First-principles data

Q: What does GGA-PBEsol give for Sc2TiAs3 (space group I4/mmm)?
A: The volume of the unit cell is 224.9 Å³ and the number of atoms in the cell is 12.

Task: estimate the LDA result for cubic Y4SeS3 (space group Pm-3m).
Answer: volume of the unit cell 164.7 Å³ and number of formula units Z 1

Task: estimate the r2SCAN+U result for delafossite AgFeO2 (space group R-3m).
Answer: volume of the unit cell (hexagonal axes) 149.8 Å³ and number of atoms in the cell 12

Task: estimate the mBEEF result for monoclinic LiC2O2 (space group C2/m).
Answer: volume of the unit cell (Z = 4) 219.2 Å³